According to r2SCAN+U, AgCrVO4 (P1) has a unit cell volume of 189.7 Å³ and a number of formula units Z of 2. At the r2SCAN level, BaCo2Al5 (Immm) shows a unit cell volume (16 atoms) of 299.7 Å³. According to AM05, PdSi (P213) has a unit cell volume of 111.1 Å³ and a number of formula units Z of 4. At the PBEsol level, CaAs2O4 (I4/mmm) shows a unit cell volume (Z = 2) of 179.1 Å³.